BiHgMgNa (#216) was studied in PBEsol, quasi-harmonic to first order, at constant pressure, with the electrons' part, if any, where its C_p at 300 K (PBEsol) equals 101.6 J/(mol K).
Within PBEsol, quasi-harmonic to first order, at constant pressure, with the electrons' part, if any, inverse perovskite InNNd3 is found to have a C_p at 300 K (PBEsol) of 119.5 J/(mol K).
Within PBEsol, quasi-harmonic to first order, at constant pressure, HgPd3Se2Tl (#166) is found to have a C_p at 300 K (PBEsol) of 175.0 J/(mol K).
ZrBeB (I41md) was studied in PBEsol, quasi-harmonic to first order, at constant pressure, where its C_p at 300 K (PBEsol) equals 55.5 J/(mol K).
Zr3B4C (R-3m) was studied in PBEsol, quasi-harmonic to first order, at constant pressure, with the electrons' part, if any, where its C_p at 300 K (PBEsol) equals 134.4 J/(mol K).
Within PBEsol, quasi-harmonic to first order, at constant pressure, with the electrons' part, if any, Mo2P3 (#187) is found to have a C_p at 300 K (PBEsol) of 104.5 J/(mol K).
Within PBEsol, quasi-harmonic to first order, at constant pressure, BaZr(BO3)2 (R-3) is found to have a C_p at 300 K (PBEsol) of 167 J/(mol K).
When LiNO3 (R-3c) is measured, the heat capacity is 83.3 J/(mol K) (298 K). LiNO3 (lithium nitrate) (#167) was studied in PBEsol, quasi-harmonic to first order, at constant pressure, with the electrons' part, if any, where its C_p at 300 K (PBEsol) equals 87.0 J/(mol K).
AsCaPt (#194) was studied in PBEsol, quasi-harmonic to first order, at constant pressure, where its C_p at 300 K (PBEsol) equals 74.1 J/(mol K).
HMgPd3 (#221) was studied in PBEsol, quasi-harmonic to first order, at constant pressure, with the electrons' part, if any, where its C_p at 300 K (PBEsol) equals 116.5 J/(mol K).
Within PBEsol, quasi-harmonic to first order, at constant pressure, LaB2C2 (I4/mcm) is found to have a C_p at 300 K (PBEsol) of 73.5 J/(mol K).
LaOsPO (P4/nmm) was studied in PBEsol, quasi-harmonic to first order, at constant pressure, where its C_p at 300 K (PBEsol) equals 88.0 J/(mol K).
Hf2LiN4Sc (#119) was studied in PBEsol, quasi-harmonic to first order, at constant pressure, where its C_p at 300 K (PBEsol) equals 156.8 J/(mol K).
Experimentally, NbB2 (hexagonal, P6/mmm) has a heat capacity of 48 J/(mol K). NbB2 (R-3m) was studied in PBEsol, quasi-harmonic to first order, at constant pressure, where its C_p at 300 K (PBEsol) equals 48.9 J/(mol K).
Within PBEsol, quasi-harmonic to first order, at constant pressure, with the electrons' part, if any, Hg2KSm2Tl (#123) is found to have a C_p at 300 K (PBEsol) of 154.8 J/(mol K).
BaC6 (P6/mmm) was studied in PBEsol, quasi-harmonic to first order, at constant pressure, with the electrons' part, if any, where its C_p at 300 K (PBEsol) equals 83.3 J/(mol K).